{"formula": "lithium fluoride", "sg": "P63/mmc, hexagonal", "xc": "HSE06 hybrid DFT", "unit cell volume (Z = 2) [Å³]": 32.40, "volume per atom [Å³]": 8.100}
{"formula": "V4ZnSnC2", "sg": "P-6m2, hexagonal", "xc": "DFT (PBEsol)", "cell volume V (8 atoms) [Å³]": 98.96, "volume per atom [Å³]": 12.37}